First-principles data

With r2SCAN+rVV10, we obtain for InTe (space group P-6m2) an elastic constant (C11) of 56.6 GPa, an elastic constant (C12) of 18.8 GPa, an elastic constant (C13) of 10.8 GPa, an elastic constant (C33) of 27.8 GPa and an elastic constant (C44) of 9.3 GPa.
Calculations on BaAuS6 (space group P-1) with HSE06 hybrid DFT yield a theoretical least direct gap of 0.84 eV and a theoretical band gap with spin-orbit coupling of 0.59 eV.